DFT results

| formula | space group | method | colour CIELAB (L*) | colour CIELAB (a*) | colour CIELAB (b*) | colour CIELAB (C*) |
|---|---|---|---|---|---|---|
| La4C2S | R-3m | r2SCAN+rVV10 | 71 | -8 | 11 | 13 |